Calculated properties

r2SCAN gives Pb5MgSe6 [C2/m] a volume of the unit cell (24 atoms) of 673.9 Å³.
PBEsol gives Lu3TlC [Pm-3m] a volume of the unit cell (Z = 1) of 104.6 Å³ and a volume per atom of 20.91 Å³.
PBEsol predicts that CsKGe2Cl6 [P4/mmm] has a volume of the unit cell of 279.0 Å³, a number of formula units Z of 1 and a volume per atom of 27.90 Å³.
HSE06+D3 predicts that HfTeHI [Cm] has a volume of the unit cell of 179.2 Å³ and a number of formula units Z of 2.
LDA gives CoCuSbP [P3m1] a volume of the unit cell (4 atoms) of 60.31 Å³ and a volume per atom of 15.08 Å³.
r2SCAN predicts that LaTcO4Br [C2/m] has a volume of the unit cell (Z = 4) of 554.4 Å³.
HISS+SOC gives Zr2Cu2Si2AsP [P4mm] a volume of the unit cell of 124.3 Å³ and a number of formula units Z of 1.
AM05 gives ordered Al0.5In0.5N [P-4m2] a volume of the unit cell of 51.09 Å³ and a number of atoms in the cell of 4.
PET-OMAD-S (machine-learned potential) gives InS [F-43m] a volume of the unit cell of 242.7 Å³ and a number of atoms in the cell of 8.
MACE-MPA-0 (machine-learned potential) predicts that Sr2ZnSb2 [Ibam] has a volume of the unit cell (Z = 4) of 650.2 Å³.
r2SCAN+rVV10 gives Cd3HgZn2Te6 [P3m1] a volume of the unit cell of 388.9 Å³, a number of formula units Z of 1 and a volume per atom of 32.41 Å³.
r2SCAN predicts that Ca23Ge4TeO32 [Amm2] has a volume of the unit cell of 1681 Å³ and a number of atoms in the cell of 120.